compound & space group & functional & remark & result \\
\hline
monoclinic InGa$_3$Sb$_2$As$_2$ & Pm & SG4 & - & unit cell volume 214.0 Å³; number of formula units Z 1 \\
hexagonal CaAg$_3$Al$_2$ & P6/mmm & r2SCAN & - & unit cell volume (6 atoms) 118.1 Å³ \\
triclinic vanadyl difluoride & P1 & r2SCAN+U & - & unit cell volume (Z = 6) 299.0 Å³ \\
monoclinic potassium diiodoaurate(I) & C2/m & B1WC & - & conventional cell volume 332.3 Å³; number of atoms in the cell 8 \\
tetragonal HfSiSe$_4$ & I4$_1$/amd & PBEsol & - & unit cell volume (24 atoms) 577.6 Å³; volume per atom 24.07 Å³ \\
cubic MgLa$_3$Ru & Pm$\bar{3}$m & rSCAN & - & cell volume V (5 atoms) 170.0 Å³; volume per atom 33.99 Å³ \\
monoclinic TiTeSe & C2/m & r2SCAN+rVV10 & - & unit cell volume 298.0 Å³; number of formula units Z 4 \\
monoclinic Cd$_2$Sn$_2$P$_3$Sb & C2 & HSE06 & - & unit cell volume 441.3 Å³; number of formula units Z 2 \\
monoclinic Re$_3$Mn$_3$Sn$_2$ & Pm & PBE & doubtful & cell volume V 126.7 Å³; number of atoms in the cell 8 \\
trigonal GaAl$_5$P$_3$As$_3$ & P3m1 & GFN1-xTB (tight binding) & - & volume of the unit cell (12 atoms) 260.5 Å³ \\
tetragonal Pb$_4$CdS$_3$Se$_2$ & I4mm & PBEsol & - & unit cell volume 513.3 Å³; number of formula units Z 2 \\
BaThF6 & C2 & r2SCAN & - & conventional cell volume 715.7 Å³; number of atoms in the cell 48 \\
YGaAl2N4 & P3m1 & LDA & - & volume of the conventional unit cell 97.35 Å³; number of formula units Z 1 \\
trigonal ordered In$_{0.5}$Al$_{0.5}$P & P3m1 & PET-MAD-S 1.6 (machine-learned potential) & - & unit-cell volume (4 atoms) 92.16 Å³ \\
Cd2STe & R3m & HSE06 & - & conventional cell volume (hexagonal axes, 24 atoms) 723.9 Å³; volume per atom 30.16 Å³ \\
monoclinic Mg$_3$Al$_3$N$_5$ & P2$_1$/c & HSE06 & - & unit cell volume (Z = 4) 490.6 Å³ \\